Simulation summary

compound; symmetry; functional; result
RbNp2S4; P2/m; r²SCAN+rVV10; "unit cell volume 222.7 Å³; number of formula units Z 1; volume per atom 31.81 Å³"
Cd4Te3Se; P-43m, no. 215; bond-order (force field); unit cell volume (8 atoms) 258.5 Å³
WMoN3F3; Cm, no. 8; rev-vdW-DF2; unit-cell volume (16 atoms) 250.3 Å³
TaFeIrAl; F-43m; GGA-PBEsol; "volume of the conventional unit cell (16 atoms) 223.0 Å³; volume per atom 13.94 Å³"
MgZrIn; P4/nmm, no. 129; GGA-PBEsol; volume of the conventional unit cell (6 atoms) 132.3 Å³
HfMnB4; P6/mmm, no. 191; r²SCAN; "unit-cell volume 53.16 Å³; number of atoms in the cell 6; volume per atom 8.860 Å³"
SrNbF6; Fm-3m; MS1; "unit cell volume 686.7 Å³; number of atoms in the cell 32"
FePtPdNi; R3m, no. 160; PET-OMat-S (machine-learned potential); "unit cell volume (hexagonal axes) 163.9 Å³; number of atoms in the cell 12"
Ga2B3; P-3, no. 147; r²SCAN; "unit cell volume 238.4 Å³; number of formula units Z 4"
monoclinic Ga2S3; Cc, no. 9; r²SCAN; "volume of the conventional unit cell 439.5 Å³; number of atoms in the cell 20; volume per atom 21.97 Å³"
CoNiAl4; P4/mmm; r²SCAN+rVV10; conventional cell volume (Z = 1) 88.64 Å³
Ta4Cr3; P6/mmm, no. 191; r²SCAN; "volume of the unit cell 108.1 Å³; number of formula units Z 1; volume per atom 15.45 Å³"
Mg4Zn12Te15Se; Cm, no. 8; HSEsol; "unit cell volume 1841 Å³; number of atoms in the cell 64"
YTi2O5; Pmn21, no. 31; r²SCAN+U; unit cell volume (Z = 2) 204.5 Å³
CoCu2Al3; Fmm2, no. 42; GGA-PBE; volume of the unit cell (24 atoms) 333.3 Å³
TiMoN2; P-3m1, no. 164; r²SCAN; cell volume (4 atoms) 39.34 Å³
Cd8S6TeSe; Pm, no. 6; r²SCAN+D3(BJ)-ATM; "conventional cell volume (16 atoms) 425.0 Å³; volume per atom 26.57 Å³"
CNI; R3m, no. 160; rev-vdW-DF2; volume of the conventional unit cell (hexagonal axes, Z = 3) 228.2 Å³
Ag2GaBO4; I-4, no. 82; MACE-MPA-0+D3(BJ) (machine-learned potential); "conventional cell volume 182.6 Å³; number of formula units Z 2"
K2VPN4; I-4, no. 82; r²SCAN; unit-cell volume (Z = 2) 231.7 Å³
In2GaAs3; Imm2, no. 44; PET-MAD-S 1.6 (machine-learned potential); "cell volume 317.6 Å³; number of atoms in the cell 12"
PbHfCSn; R3m, no. 160; LDA; cell volume (hexagonal axes, 24 atoms) 531.2 Å³
SiH4; I-43m; SevenNet-0+D3(BJ) (machine-learned potential); volume of the conventional unit cell (10 atoms) 111.4 Å³
CsAuAs; Cmce, no. 64; r²SCAN+rVV10; "unit-cell volume 767.0 Å³; number of formula units Z 8"
C8H7BrO2; P-1, no. 2; r²SCAN+D3(BJ)-ATM; unit cell volume (Z = 2) 379.4 Å³
La4Cu3Ge2O6; P-3m1, no. 164; r²SCAN; "unit-cell volume (15 atoms) 239.1 Å³; volume per atom 15.94 Å³"
AgIn; C2/m; r²SCAN; "cell volume V 83.52 Å³; number of formula units Z 2"
Sr5Ni2Cr3O14; C2/m, no. 12; PBE+U; "unit cell volume 639.8 Å³; number of formula units Z 2"
ZrS2; P21/c, no. 14; r²SCAN; conventional cell volume (Z = 4) 248.6 Å³
InGa5Se5S; Cm; PET-OMAD-S+D3(BJ) (machine-learned potential); "volume of the unit cell (24 atoms) 554.6 Å³; volume per atom 23.11 Å³"
TaNb2CN2; Amm2, no. 38; r²SCAN; "cell volume V 132.3 Å³; number of atoms in the cell 12"
BeHg3Te2S2; Cmm2, no. 35; SevenNet-0 (machine-learned potential); cell volume (Z = 2) 448.1 Å³